| crystal | space group | theory | result |
|---|---|---|---|
| HgZnCl2 | I4/mcm | r²SCAN+rVV10 shifted to the HSE06 gap | lowest photon energy with direct absorption coefficient α_dir ≥ 10 μm⁻¹ 1.49 eV; ideal solar conversion efficiency of a 0.5 micron thick PV cell without phonon-assisted absorption 18.7 % |
| rock-salt magnesium sulphide | - | r²SCAN shifted to the HSE06 gap | lowest photon energy with direct absorption coefficient α_dir ≥ 10 μm⁻¹ 5.42 eV; α_direct at λ = 589 nm 0.00 per μm; ideal solar conversion efficiency of a 0.5 micron thick PV cell without phonon-assisted absorption 0.0 % |
| K2YIO6 | Fm-3m | r²SCAN shifted to the HSE06 gap | lowest photon energy with direct absorption coefficient α_dir ≥ 10 μm⁻¹ 5.76 eV; α_direct at λ = 589 nm 0.00 per μm; ideal solar conversion efficiency of a 0.5 micron thick PV cell without phonon-assisted absorption 0.0 % |
| KRuIrO6 | P312 | r²SCAN shifted to the HSE06 gap | lowest photon energy with direct absorption coefficient α_dir ≥ 10 μm⁻¹ 1.94 eV; ideal solar conversion efficiency of a 0.5 micron thick PV cell without phonon-assisted absorption 27.5 % |
| Cs2BaPbF6 | Fm-3m | r²SCAN shifted to the HSE06 gap with spin–orbit coupling | lowest photon energy with direct absorption coefficient α_dir ≥ 10 μm⁻¹ 5.55 eV; α_direct at λ = 589 nm 0.00 per μm; ideal solar conversion efficiency of a 0.5 micron thick PV cell without phonon-assisted absorption 0.0 % |
| ZrBrCl2 | Amm2 | r²SCAN+rVV10 shifted to the HSE06 gap | lowest photon energy with direct absorption coefficient α_dir ≥ 10 μm⁻¹ 1.21 eV; ideal solar conversion efficiency of a 0.5 micron thick PV cell without phonon-assisted absorption 27.1 % |
| double perovskite cesium sodium scandium chloride | - | r²SCAN+rVV10 shifted to the HSE06 gap | lowest photon energy with direct absorption coefficient α_dir ≥ 10 μm⁻¹ 5.83 eV; α_direct at λ = 589 nm 0.00 per μm; ideal solar conversion efficiency of a 0.5 micron thick PV cell without phonon-assisted absorption 0.0 % |